When trigonal InAl₂As₃ in P3m1 is calculated with r2SCAN, the volume of the unit cell is 147.8 Å³ and the number of atoms in the cell is 6.

We ran SevenNet-0 (machine-learned potential) on orthorhombic LaB₂ in Fmmm and found that its unit-cell volume (Z = 4) is 219.4 Å³.

We ran r2SCAN on hexagonal Zr₅Sn₃B in P6₃/mcm and found that its cell volume is 369.5 Å³ and its number of formula units Z is 2.

We ran PBEsol+SOC on hexagonal RbY₂InS₄ in P-6m2 and found that its conventional cell volume is 203.4 Å³ and its number of formula units Z is 1.

When rhombohedral CsHgIn₆ in R-3m is calculated with r2SCAN, the cell volume V (hexagonal axes, 48 atoms) is 1595 Å³.

When rhombohedral Sc₂ZnO₄ in R3m is calculated with PBEsol, the cell volume (hexagonal axes, Z = 3) is 254.0 Å³.

We ran PBEsol on tetragonal YNbPd in I4mm and found that its unit-cell volume (6 atoms) is 120.0 Å³.

We ran r2SCAN on rhombohedral CuAuF₆ in R-3 and found that its unit cell volume (hexagonal axes) is 313.0 Å³ and its number of atoms in the cell is 24.